DFT results

crystal	symmetry	functional	result
K3VS4	Pnma, No. 62	r²SCAN+rVV10	conventional cell volume (Z = 4) 859.5 Å³
Mg2Pb3S3Se2	R-3m	SOGGA	conventional cell volume (hexagonal axes, Z = 3) 695.2 Å³
fcc Cu	-	DFT-LDA	conventional cell volume (4 atoms) 43.38 Å³; volume per atom 10.84 Å³
K2WO4	C2/m, No. 12	PBE+D3	conventional cell volume (28 atoms) 516.0 Å³
Cr6O	P-31m, No. 162	r²SCAN-L	conventional cell volume (Z = 1) 75.49 Å³; volume per atom 10.78 Å³
Cr3Pt7	C2/m, No. 12	r²SCAN	conventional cell volume (Z = 2) 295.9 Å³; volume per atom 14.80 Å³
W3Nb	Ama2, No. 40	GGA-PBEsol	conventional cell volume 261.6 Å³; number of atoms in the cell 16
CsCl-type TiZn	-	PET-OMat-S (machine-learned potential)	conventional cell volume 31.14 Å³; number of formula units Z 1
ZnCrF6	R-3, No. 148	r²SCAN+U	conventional cell volume (hexagonal axes) 286.6 Å³; number of atoms in the cell 24
NaCl-type YbS	-	vdW-DF-cx	conventional cell volume 165.4 Å³; number of atoms in the cell 8
Mg2Ga3	R-3m, No. 166	HSE	conventional cell volume (hexagonal axes) 287.6 Å³; number of formula units Z 3
LiCu3In2	P6_3/mmc, No. 194	MACE-MPA-0 (machine-learned potential)	conventional cell volume 224.9 Å³; number of atoms in the cell 12